First-principles data

Hf3ZrAs4 [P3m1] / DFT (r2SCAN) / states at Fermi level with spin-orbit coupling: 0.29 per eV per atom
orthorhombic silver thiogallate, S_i center / hybrid DFT (HSE06) / transition level above valence band (+1/0): 0.47 eV / transition level below conduction band (+1/0): 1.91 eV / transition level above valence band (0/-2): 2.31 eV / transition level below conduction band (0/-2): 0.07 eV
Y3Co2Al3 [Pnma] / DFT (r2SCAN) / volume: 20.1 Å³ per atom
Rb3TlTe4 [Immm] / r2SCAN+rVV10 / formation energy: -0.76 eV per atom
BaHI (barium hydride iodide) [P4/nmm], conduction electrons / r2SCAN+SOC / Seebeck coefficient at 300 K (doping 1e+18 per cm³): -406 μV/K / Seebeck coefficient at 300 K (doping 1e+19 per cm³): -215 μV/K / Seebeck coefficient at 300 K (doping 1e+20 per cm³): -69 μV/K
Ca2PtGa [R3m] / r2SCAN+rVV10 / states at Fermi level with spin-orbit coupling: 0.61 per eV per atom
AgAlTeS [Cc] / GW (G0W0@r2SCAN) / calculated band gap: 2.70 eV
V6O7F5 [C2] / r2SCAN+U / states at the Fermi level per eV per atom of its element (V 3d): 0.46 / states at the Fermi level per eV per atom of its element (O 2p): 0.12 / states at the Fermi level per eV per atom of its element (F 2p): 0.014
double perovskite Rb2LiYBr6 / hybrid DFT (HSE06) / calculated band gap: 5.28 eV
Tl2ReI2Cl4 [C2/m] / r2SCAN+rVV10 / formation energy: -0.88 eV per atom
LiVO(AsO4) (lithium vanadyl arsenate) [P2_1/m] / r2SCAN+U / bulk modulus: 67 GPa
KCaMoCl6 [P-31c] / r2SCAN+U+rVV10 / electrons per atom (filled shells, K 3p): 6.0 / band centre from the valence band top (filled shells, K 3p): -11.74 eV / electrons per atom (filled shells, Mo 4d): 4.5 / band centre from the valence band top (filled shells, Mo 4d): -2.42 eV / electrons per atom (filled shells, Cl 3p): 5.6 / band centre from the valence band top (filled shells, Cl 3p): -2.07 eV
AgNiCoF6 [C2/c] / r2SCAN+U / hole mass (at 21° from [101]): 2.1 m_e / hole mass (at 13° from [10−1]): 11 m_e / hole mass (along b): 16 m_e
SiC (silicon carbide) [P3m1], under uniaxial strain of +3% in the [11-20] direction / Vashishta (force field) / lowest optical phonon at the zone centre (negative if imaginary): 148.2 cm⁻¹
NdSe2 [P21/c] / DFT (r2SCAN) / density: 6.66 g/cm³ / energy above competing phases: 1 meV/atom
Zn2GeS4 [I-4] / DFT (r2SCAN) / volume: 20.7 Å³ per atom
CoMnFeS4 [P4_122] / DFT (r2SCAN) / mean Bader basin volume (Co): 12.3 Å³ / mean Bader basin volume (Mn): 9.8 Å³ / mean Bader basin volume (Fe): 9.8 Å³ / mean Bader basin volume (S): 21.9 Å³
CaAgGa [Pnma] / DFT (r2SCAN) / interband ε2 (0.5 eV): 63 / interband ε2 (0.75 eV): 40 / interband ε2 (1 eV): 34 / interband ε2 (1.25 eV): 20 / interband ε2 (1.5 eV): 18 / interband ε2 (2 eV): 19
amorphous Te34Se30S22Ge14 / r2SCAN+rVV10 (remark: a learned potential made the glass; this method failed its lab check; its conductivities tend to be low) / Allen-Feldman thermal conductivity at 300 K: 0.128 W/(m K) / thermal diffusivity at 300 K: 0.104 mm²/s
Mg2SeS [Pmc2_1] / hybrid DFT (HSE06) (remark: doubtful: it includes the strain energy of another functional's geometry) / energy of mixing from MgSe and MgS in the P63mc structure: 4.734 meV/atom
FeV [Pm-3m], -3% biaxial strain in the (001) plane, other dimensions held / PET-OMat-S (machine-learned potential) (remark: without LO-TO splitting) / highest zone-center phonon: 245 cm⁻¹
AuGa2 on BP(110) / r2SCAN with HSE06 band edges (remark: this method failed a lab check: a barrier's change between two contacts on one III–V crystal; this method failed a lab check: a barrier's change between two nitrides or other such compounds on Si or Ge) / electron barrier: 1.49 eV / hole barrier: 0.46 eV
Sc4Pt3Cu [R-3m] / DFT (r2SCAN) (remark: metallic, and in good metals electrons carry most of the heat) / bulk over shear modulus: 2.93 / longitudinal sound speed: 4.48 km/s / transverse sound speed: 2.17 km/s / mean sound speed: 2.44 km/s / Debye temperature: 279 K / minimum lattice thermal conductivity: 0.73 W/(m K)
Pd3Se2 [R32] / DFT (r2SCAN) / mean Bader charge (Pd): 0.11 e / mean Bader charge (Se): -0.17 e
enargite-type copper selenophosphate(010) slab, terminated by Cu2Se2 over PSe / DFT (r2SCAN) / tensile surface stress averaged over directions: 0.1 N/m
NaYTe4O10 [P4_2/nbc] / DFT (r2SCAN) / field gradient Vzz (Te): -51.6 ×10²¹ V/m² / field gradient's asymmetry (Te): 0.64
TiCuSn4 [P4/mcc] / DFT (r2SCAN) / resistivity times mean free path along worst axis: 19.5 ×10⁻¹⁶ Ω m² / spin polarisation of current: -25 %
Mo(110) on ZrO2(100) (polar orthorhombic hafnia type) / r2SCAN+rVV10 / spacing: 1.48 Å
Hf2Pt2Co2ZnGa [P-4m2], +2.25% uniaxial strain along [110], other dimensions held / MACE-MPA-0 (machine-learned potential) / energy relative to the unstrained cell: 3.800 meV/atom / uniaxial stress, positive in tension: 3.521 GPa
Li2In2SiSe6 [Cc], Mg_In center, 4a site at (0.02, 0.4, 0.31) / r2SCAN+rVV10 with HSE06 band edges / zero phonon line (electron capture at charge 0): 1.84 eV / relaxation energy (electron capture at charge 0): 0.74 eV / mean phonon energy (electron capture at charge 0): 26 meV / lower bound on the Huang Rhys factor (electron capture at charge 0): 28.4 / classical barrier to nonradiative capture (electron capture at charge 0): 0.40 eV / emission peak if radiative (electron capture at charge 0): 1.10 eV
BaSnSi3O9 [P-6c2] / DFT (r2SCAN) (remark: signs depend on the cell's orientation) / second-harmonic coefficient (d22): 0.60 pm/V
K2U3Te4O18 [P-1] / DFT (r2SCAN) / electron effective mass: 49.00 electron masses